* AlPtRh [I4mm]: DFT (r2SCAN) width of the hyperbolic region 0.00 eV, mean interband ε″ (800–2500 nm) 33
* Y4SbAs2Se [P2/m]: r2SCAN+rVV10 width of the hyperbolic region 0.00 eV, mean interband ε″ (800–2500 nm) 1.5
* OsCaSi [P4/nmm]: DFT (r2SCAN) width of the hyperbolic region 0.13 eV, mean interband ε″ (800–2500 nm) 24
* Al3AgSc4 [Pmmm]: DFT (r2SCAN) width of the hyperbolic region 0.00 eV, mean interband ε″ (800–2500 nm) 27
* Hf6ZrNb [Amm2]: DFT (r2SCAN) width of the hyperbolic region 0.00 eV, mean interband ε″ (800–2500 nm) 51
* CuPd4BaSb2 [R-3m]: DFT (r2SCAN) width of the hyperbolic region 0.32 eV, mean interband ε″ (800–2500 nm) 26
* HfTaCAs [P-3m1]: DFT (r2SCAN) width of the hyperbolic region 0.00 eV, mean interband ε″ (800–2500 nm) 41
* Al3Sr2Si [R-3m]: DFT (r2SCAN) width of the hyperbolic region 0.00 eV, mean interband ε″ (800–2500 nm) 38
* Pt2Pd6Nb [C2/m]: DFT (r2SCAN) width of the hyperbolic region 0.00 eV, mean interband ε″ (800–2500 nm) 61
* Pt3RuY4 [P4/mmm]: DFT (r2SCAN) width of the hyperbolic region 0.00 eV, mean interband ε″ (800–2500 nm) 30
* PdNi6Ca3B2 [R-3m]: DFT (r2SCAN) width of the hyperbolic region 0.00 eV, mean interband ε″ (800–2500 nm) 45
* Zn2RuZr3 [P-3m1]: DFT (r2SCAN) width of the hyperbolic region 0.00 eV, mean interband ε″ (800–2500 nm) 43
* Au3Ag [P6_3/mmc]: DFT (r2SCAN) width of the hyperbolic region 0.00 eV, mean interband ε″ (800–2500 nm) 16
* Ti3LiS6 [P-3m1]: r2SCAN+rVV10 width of the hyperbolic region 0.04 eV, mean interband ε″ (800–2500 nm) 4.9